Crystal, Symmetry, Theory, Remark, Result
YNi2Si2, I4/mmm, PET-OMat-S (machine-learned potential), -, unit cell volume (10 atoms) 149.3 Å³
LiAlSi2O6, C2/c, hybrid DFT (HSE06), -, cell volume V (40 atoms) 390.3 Å³
ZrO2, Pbcn, LDA+U, doubtful: it relaxed to a cell whose proportions differ from the given one's by over 8%, conventional cell volume (Z = 4) 130.5 Å³; volume per atom 10.87 Å³
TiMoCo6, P-6m2, DFT (r2SCAN), -, unit cell volume 89.15 Å³; number of formula units Z 1; volume per atom 11.14 Å³
Ta41Sb8Se8, C2, DFT (r2SCAN), -, unit cell volume (Z = 2) 2321 Å³; volume per atom 20.36 Å³
orthorhombic Ni2Ge, -, DFT-PBE, -, conventional cell volume (Z = 4) 143.8 Å³
HfCo2Cu, P4/mmm, MACE-MPA-0 (machine-learned potential), -, volume of the unit cell (Z = 1) 52.76 Å³
KB6, Pm-3m, hybrid DFT (HSE06), -, conventional cell volume 74.48 Å³; number of formula units Z 1
Al4N2PAs, Cm, DFT-PBEsol, -, conventional cell volume (16 atoms) 246.1 Å³; volume per atom 15.38 Å³
Pd2Ni, I4/mmm, EAM (force field), -, volume of the conventional unit cell (Z = 2) 82.25 Å³
BaSrCrBiO6, F-43m, DFT-PBE, -, unit cell volume 584.4 Å³; number of formula units Z 4
ordered CdSe0.5Te0.5, P-4m2, DFT (r2SCAN), -, unit cell volume 128.0 Å³; number of atoms in the cell 4
NiSi3, Cmcm, DFT (r2SCAN), -, cell volume V 267.7 Å³; number of formula units Z 4
Hg2HfI5Cl, P1, vdW-DF3-opt2, -, unit cell volume (Z = 1) 345.2 Å³
TiAu3Al2, P63/mmc, DFT (r2SCAN), -, volume of the unit cell 200.6 Å³; number of formula units Z 2
PtNiSi2, Pmc21, r²SCAN+rVV10, -, unit cell volume (8 atoms) 106.8 Å³; volume per atom 13.35 Å³